Q: What does r2SCAN+rVV10 with HSE06 band edges give for a N-for-S substitution (NS) in 2H-SnS<sub>2</sub> (growth conditions giving the lowest defect formation energy) (remark: further charges may be stable)?
A: The defect formation energy of the +3 charge state for E<sub>F</sub> at the valence band edge is 0.84 eV, the defect formation energy of the +2 charge state for E<sub>F</sub> at the valence band edge is 2.25 eV, the defect formation energy of the +1 charge state for E<sub>F</sub> at the valence band edge is 2.44 eV, the defect formation energy of the 0 charge state for E<sub>F</sub> at the valence band edge is 3.21 eV and the defect formation energy of the -1 charge state for E<sub>F</sub> at the valence band edge is 4.48 eV.